## Y-Sc-Mg compound YSc6Mg (P-6m2, hexagonal)
DFT (r2SCAN) results
states at the Fermi level: 0.88 per eV per atom

## BeCdSi2P4 (I-4, tetragonal)
DFT (r2SCAN) results
volume: 18.9 Å³/atom

## MgHfPt2Sb2 (magnesium hafnium platinum antimonide) (I-42d, tetragonal), negative charge carriers (e⁻)
r2SCAN + SOC results
remark: The undoped crystal's own electrons and holes change the coefficient by 10 μV/K or more up to 10¹⁸ per cm³ at 300 K, up to 10¹⁹ at 600 K and up to 10²⁰ at 900 K, and the second set's often at heavier doping and lower temperature too. Those values, of which some even have their sign reversed, hang on the gap, and on giving electrons and holes the same relaxation time. HSE06 gives these bands a gap of 0.07 eV
highest power factor over relaxation time (with a coefficient of at least 100 microvolt per K, 300 K): 1.0 ×10¹⁰ W/(m K² s)
highest power factor over relaxation time (with a coefficient of at least 100 microvolt per K, 600 K): 4.2 ×10¹⁰ W/(m K² s)

## Ag-Pd-Sn compound Ag2PdSn (P4/mmm, tetragonal)
DFT (r2SCAN) results
bulk modulus: 113 GPa

## cubic TiW(110) [bcc (110)]/monoclinic copper germanium selenide (010) Schottky contact, coincidence cell 2
r2SCAN+rVV10 with HSE06 band edges results
remark: this method failed a lab check: a barrier's change between two metals on one substrate
electron barrier: -0.132 eV
hole barrier: 0.615 eV

## Ti-Ir-Ga compound TiIrGa5 (P4/mmm, tetragonal)
DFT (r2SCAN) results
formation energy: -0.41 eV/atom

## RaCoTeO6 (C2)
r2SCAN+U results
mean electron effective mass: 15.00 m_e

## Fe-Au compound Fe3Au2 (I4/mmm, tetragonal)
DFT (r2SCAN) results
absorption of a small sphere in water (400 to 700 nm): 18 μm²/μm³
absorption of a small sphere in water (700 to 1350 nm): 4.4 μm²/μm³

## PbCd2F8 (lead cadmium fluoride) (I-42m, tetragonal)
DFT (r2SCAN) results
electron density of states mass: 0.42 m_e
effective density of conduction states at 300 K: 6.8e+18 per cm³
distance to the next conduction band: 4.79 eV
hole mass: 4.0 m_e
hole density of states mass: 8.7 m_e
effective density of valence states at 300 K: 6.4e+20 per cm³

## Er-Ti-Pt compound ErTi2Pt9 (P4/mmm, tetragonal)
linear response in r2SCAN results
electron-phonon coupling λ in r2SCAN: 0.14

## orthorhombic Ca3SiO(100) on a cubic gallium phosphide (110) substrate
r2SCAN+rVV10 results
work of separation: 1.31 J/m²
shortest distance across: 2.25 Å
interface dipole: -2.88 eV

## Ni-Cu-Al compound Ni3CuAl2 (P3m1, trigonal)
HISS results
volume: 11.9 Å³/atom

## CsBa2SnS4 (Cmcm)
r2SCAN+rVV10 results
plasma frequency: 2.20 eV
rms Fermi velocity: 11.0 ×10⁵ m/s
resistivity times mean free path: 112 ×10⁻¹⁶ Ω m²
lowest plasma frequency: 0.03 eV
highest plasma frequency: 3.81 eV
resistivity times mean free path along best axis: 37.2 ×10⁻¹⁶ Ω m²

## Ba2EuTaO6 (barium europium tantalum oxide) (R-3, rhombohedral)
DFT (r2SCAN) results
electron mass (in the ab plane): 7.0 m_e
electron mass (along c): 5.8 m_e

## InAlSe2 (I4/mcm), at 600 K
r2SCAN+rVV10 results
lattice thermal conductivity within one 100 nm grain (a): 0.42 W/(m K)
lattice thermal conductivity within one 100 nm grain (b): 0.42 W/(m K)
lattice thermal conductivity within one 100 nm grain (c): 2.7 W/(m K)

## Ba2La2Cu2Ti2O11 (P4/mmm)
DFT (r2SCAN) results
nearest neighbours (Ti–O): 1.84 Å
nearest neighbours (Cu–O): 1.97 Å
nearest neighbours (La–O): 2.52 Å
nearest neighbours (Ba–O): 2.80 Å

## LaCu2GaSi (lanthanum copper gallium silicide) (I4mm, tetragonal)
DFT (r2SCAN) results
electrons per atom (filled shells, La 5d): 2.3
band centre from the Fermi level (filled shells, La 5d): -2.47 eV
electrons per atom (filled shells, La 4f): 0.2
band centre from the Fermi level (filled shells, La 4f): -1.96 eV
electrons per atom (filled shells, Cu 3d): 9.7
band centre from the Fermi level (filled shells, Cu 3d): -3.34 eV

## Hf2ZrAs (hafnium zirconium arsenide) (Cmcm, orthorhombic), (111) facet
DFT (r2SCAN) results
surface energy: 2.05 J/m2

## Ta2WCN2 (P3m1, trigonal)
DFT (r2SCAN) results
lattice constant a: 2.930 Å
lattice constant c: 8.628 Å

## Ga2Al3BAs6 (Cm, monoclinic), +2.4% biaxial strain in the (010) plane, other dimensions held
hybrid DFT (HSE06) results
calculated band gap: 1.19 eV

## Mg-Rh-Cu compound Mg6Rh2Cu (P4_2/mnm, tetragonal)
DFT (r2SCAN) results
shear modulus: 26.9 GPa
Young's modulus: 72.2 GPa
Poisson ratio: 0.34
density: 4.57 g/cm³
hydrostatic bulk modulus: 77.4 GPa
universal anisotropy index: 4.5

## Ca(111) on Y2Si2O7(111) (thortveitite structure)
r2SCAN+rVV10 results
remark: this method failed its lab check
work of separation: 1.28 J/m²
work of adhesion (at most twice the metal's surface energy): 1.12 J/m²
contact angle: 0 degrees

## ordered DySI0.5Br0.5 (Pmm2, orthorhombic)
r2SCAN+rVV10 results
remark: 4f levels left out
exfoliation energy: 12.4 meV/Å²
exfoliation energy: 45 meV/atom
layer step in vacuum level: 0.01 eV
layer thickness between outermost nuclei: 6.43 Å
layer strain when freed: -0.3 %

## ordered Cd0.375Hg0.5Zn0.125Te (Pm, monoclinic), neutral cadmium vacancy (VCd) (site 3 of 3), 32-atom cell, from the pure elements
DFT (r2SCAN) results
formation energy: 2.35 eV